Computed values

We ran PET-OMat-S (machine-learned potential) on LiTlInNbTe4 (space group I222) and found that its formation energy per atom is -0.39 eV/atom.
We ran r2SCAN on As4IrNi3Y2 (space group P-4m2) and found that its formation energy per atom is -0.81 eV/atom.
When PtAu2Al6 (space group P-3m1) is calculated with r2SCAN, the formation energy per atom is -0.65 eV/atom.
We ran r2SCAN+rVV10 on KBa5PtBi2 (space group Immm) (no spin) and found that its formation energy per atom is -0.75 eV/atom.
We ran r2SCAN on C3HfTa2V (space group R3m) and found that its formation energy per atom is -0.70 eV/atom.
We ran r2SCAN+rVV10 on LiHBrCl (space group Cm) and found that its formation energy per atom is -1.15 eV/atom.
When Br6Na2U (space group Fm-3m) is calculated with PET-OMat-S (machine-learned potential), the formation energy per atom is -1.47 eV/atom.
When TlMoHBr6 (space group C2) is calculated with r2SCAN+U+rVV10, the formation energy per atom is -0.63 eV/atom.
We ran r2SCAN on NdSF (space group Cmme) (remark: doubtful: it includes the strain energy of another functional's geometry) and found that its formation energy per atom is -3.38 eV/atom.
When Mo3O8Zn2 (space group P63mc) is calculated with PBE, the formation energy per atom is -1.79 eV/atom.
When BaAg2O2 (space group I41/amd) is calculated with r2SCAN+rVV10, the formation energy per atom is -1.30 eV/atom.
We ran r2SCAN on Tm6RuTe2 (space group P-62m) and found that its formation energy per atom is -0.84 eV/atom.
We ran r2SCAN+rVV10 on Cs3RbCdCr3Br12 (space group R-3) and found that its formation energy per atom is -1.45 eV/atom.
We ran r2SCAN+U on Cl6InK2Np (space group C2/m) and found that its formation energy per atom is -2.03 eV/atom.
When Co2Mn (space group C2/m) is calculated with r2SCAN, the formation energy per atom is -0.08 eV/atom.
We ran r2SCAN+D3 on Ni3B (space group Pnma) and found that its formation energy per atom is -0.25 eV/atom. As measured, it has a formation enthalpy of -88.9 kJ/mol, or -0.23 eV/atom (orthorhombic, 298 K).